Calculated properties

mBEEF run on MgGaAlSe2TeS (P1), P1 order with 50% unlike pairs (remark: doubtful: it includes the strain energy of another functional's geometry) finished: total energy with respect to the P1 configuration with 100% unlike-atom pairs = 10.23 meV/atom